Task: estimate the r2SCAN+rVV10 result for orthorhombic Sb2S3.
Answer: total spin moment 0.00 μB per formula unit

Q: What does r²SCAN give for RbSc3Th2Se6 (P-3m1, trigonal)?
A: The total spin moment is 0.00 μB per formula unit.

Task: estimate the r²SCAN result for Ba2Pt3RuO12 (R-3m).
Answer: total spin moment 1.75 μB per formula unit

Task: estimate the rev-vdW-DF2 result for LiN2 (P63/mmc, hexagonal).
Answer: total spin moment 0.00 μB per formula unit

Task: estimate the r2SCAN+U result for ramsdellite TiO2 (Pnma, orthorhombic).
Answer: total spin moment 0.00 μB per formula unit

Q: What does r²SCAN give for Ti2PdSn (P4/mmm, tetragonal)?
A: The total spin moment is 2.25 μB per formula unit.

Task: estimate the r²SCAN result for NaAgSiF6 (C2/m, monoclinic).
Answer: total spin moment 0.00 μB per formula unit

Q: What does r²SCAN give for Ho2OsGa6 (Fm-3m) (remark: 4f moments left out)?
A: The total spin moment is 0.00 μB per formula unit.